First-principles data

crystal; space group; method; remark; result
SrYScHf2N5; R3m; r2SCAN; -; "crystal density 8.21 g cm⁻³; energy relative to competing phases 13 meV atom⁻¹; cohesive energy per atom 6.54 eV atom⁻¹; electronic density of states at the Fermi level N(EF) 0.14 per eV per atom"
glassy Al0.5Ta0.33Si0.1Sr0.07O1.845; -; a learned potential; -; "density (d) 4.763 g cm⁻³; total atomic number density 73.094 atoms/nm³; average cation coordination 4.916"
glassy SiMgYOxNy (Si:Mg:Y = 78:14:8, O:N = 63:37); -; a learned potential; -; "density (d) 2.923 g cm⁻³; total atomic number density 79.916 atoms/nm³; average cation coordination 4.304"
Ca8 In1 Pd2; C2/m; r2SCAN; elastically unstable; crystal density 3.10 g cm⁻³
Ag2 Al1 Ga1 S4; I-4; r2SCAN; -; "crystal density 4.281 g cm⁻³; nearest-neighbor distance averaged over all atoms 2.339 Å; lattice parameter a 5.745 Å; length of lattice vector c 10.36 Å; mean Ag-site bond distance (CN = 4) 2.561 Å"
Ca1 Fe1 O4 Ru1; Pmmn; r2SCAN+U; -; crystal density 5.08 g cm⁻³
Ga1 O4 Sr2; I4/mmm; r2SCAN; -; "crystal density 5.38 g cm⁻³; energy relative to competing phases 97 meV atom⁻¹; cohesive energy per atom 4.99 eV atom⁻¹; electronic density of states at the Fermi level N(EF) 0.44 per eV per atom"
Al1 Mn5 Ti4; P4/m; r2SCAN; -; "crystal density 5.63 g cm⁻³; cohesive energy per atom 4.02 eV atom⁻¹; electronic density of states at the Fermi level N(EF) 0.88 per eV per atom"
Sr4Zn3Ge; Pmm2; r2SCAN; -; "crystal density 4.17 g cm⁻³; energy relative to competing phases 46 meV atom⁻¹; cohesive energy per atom 2.27 eV atom⁻¹; electronic density of states at the Fermi level N(EF) 0.62 per eV per atom"
glassy Ga0.29Ge0.29In0.29Zn0.13O1.58; -; r2SCAN+rVV10; a learned potential made the glass; volumetric mass density 5.46 g cm⁻³
As1 Sc1 Te1; Pnma; r2SCAN; -; "crystal density 6.09 g cm⁻³; energy relative to competing phases 51 meV atom⁻¹; cohesive energy per atom 4.15 eV atom⁻¹"
B1 Ni1 Sb2; I4/mmm; r2SCAN+rVV10; -; "crystal density 7.18 g cm⁻³; energy relative to competing phases 257 meV atom⁻¹; cohesive energy per atom 4.10 eV atom⁻¹; electronic density of states at the Fermi level N(EF) 0.36 per eV per atom"